Calculated properties

formula	space group	theory	remark	result
manganese cobalt aluminum oxide (MnCoAl4O8)	F-43m	r2SCAN+rVV10	not the ground state	volume of the unit cell (Z = 4) 537.1 Å³; volume per atom 9.591 Å³
potassium yttrium hafnium oxide (KYHf2O6)	Amm2	revPBE	-	volume of the unit cell 285.8 Å³; number of atoms in the cell 20; volume per atom 14.29 Å³
Sc4AsTe3	Cmmm	r2SCAN	-	volume of the unit cell 389.1 Å³; number of atoms in the cell 16; volume per atom 24.32 Å³
Co4Pd	Cmcm	SevenNet-l3i5 (machine-learned potential)	-	volume of the unit cell 241.6 Å³; number of formula units Z 4